First-principles data

phonons alone in PBEsol, at 300 K predicts that trigonal CoCuAl3 in #156 has an electronic mean free path ℓ at T = 300 K of 20.1 nm.